{"formula": "Y5ZrN6", "sg": "P63/mmc", "xc": "r²SCAN", "remark": "the magnetic order is undecided", "magnetic moment per formula unit [μB]": 0.00}